Calculated properties

Calculations on ZrAg2TeO6 (R-3, #148) with HSE yield an optical permittivity ε_opt of 4.48, a real part of the refractive index of 2.12, a birefringence magnitude of 0.023, a normal-incidence reflectivity from ε∞ of 0.128 and an electronic dipole polarizability of 15.8 Å³ per formula unit.
Calculations on Ba7Ta3O15 (P1) with r2SCAN and HSE06 yield an optical permittivity ε_opt of 3.90, a real part of the refractive index of 1.97, a birefringence magnitude of 0.059, a normal-incidence reflectivity from ε∞ of 0.107, an electronic dipole polarizability of 48.7 Å³ per formula unit and a highest polar LO phonon frequency of 804 cm⁻¹.
Calculations on AlCuSeS (I212121, #24) with HSE yield an optical permittivity ε_opt of 5.89, a real part of the refractive index of 2.43, a birefringence magnitude of 0.004, a normal-incidence reflectivity from ε∞ of 0.173 and an electronic dipole polarizability of 11.8 Å³ per formula unit.
With r2SCAN and HSE06, we obtain for HfAgF6 (Fm-3m, #225) (remark: has imaginary modes) an optical permittivity ε_opt of 2.16, a real part of the refractive index of 1.47, a birefringence magnitude of 0.000, a normal-incidence reflectivity from ε∞ of 0.036, an electronic dipole polarizability of 9.87 Å³ per formula unit and a highest polar LO phonon frequency of 618 cm⁻¹.
Calculations on wolframite-type ScNbO4 (P2/c) with r²SCAN yield an optical permittivity ε_opt of 4.98, an ε_ion of 20.1, a real part of the refractive index of 2.23, a birefringence magnitude of 0.127, a normal-incidence reflectivity from ε∞ of 0.145 and an electronic dipole polarizability of 9.51 Å³ per formula unit.
When MgGeO3 (phase not stated) is measured, the refractive index is 1.755 (at 589 nm, middle principal value). Calculations on ilmenite-type MgGeO3 (R-3, #148) with r²SCAN yield an optical permittivity ε_opt of 3.38, an ε_ion of 6.83, a real part of the refractive index of 1.84, a birefringence magnitude of 0.081, a normal-incidence reflectivity from ε∞ of 0.087 and an electronic dipole polarizability of 5.12 Å³ per formula unit.
Calculations on zincochromite (Cr2ZnO4) with PBE+D3 yield an optical permittivity ε_opt of 6.07.
Experimentally, ZnCO3 (R-3c) has a refractive index of 1.7 and a size of the birefringence of 0.23 (smithsonite, at 589 nm). With HSE, we obtain for smithsonite (ZnCO3) (R-3c) an optical permittivity ε_opt of 3.10, a real part of the refractive index of 1.76, a birefringence magnitude of 0.212, a normal-incidence reflectivity from ε∞ of 0.076 and an electronic dipole polarizability of 4.59 Å³ per formula unit.
With r2SCAN and r2SCAN+rVV10, we obtain for Al2TeSe2 (I41md, #109) an optical permittivity ε_opt of 5.48, an ε_ion of 2.18, a real part of the refractive index of 2.34, a birefringence magnitude of 0.062, a normal-incidence reflectivity from ε∞ of 0.161 and an electronic dipole polarizability of 20.2 Å³ per formula unit.
With HSE, we obtain for Fe7Zn2O12 (I41/amd, #141) an optical permittivity ε_opt of 4.90, a real part of the refractive index of 2.21, a birefringence magnitude of 0.019, a normal-incidence reflectivity from ε∞ of 0.143 and an electronic dipole polarizability of 30.7 Å³ per formula unit.
Calculations on Fe4MnZnO8 (F-43m, #216) with HSE yield an optical permittivity ε_opt of 5.04, a real part of the refractive index of 2.24, a birefringence magnitude of 0.000, a normal-incidence reflectivity from ε∞ of 0.147 and an electronic dipole polarizability of 21.0 Å³ per formula unit.
Calculations on CaAgSe2O8 (C2/m, #12) with HSE yield an optical permittivity ε_opt of 3.30, a real part of the refractive index of 1.82, a birefringence magnitude of 0.227, a normal-incidence reflectivity from ε∞ of 0.084 and an electronic dipole polarizability of 18.4 Å³ per formula unit.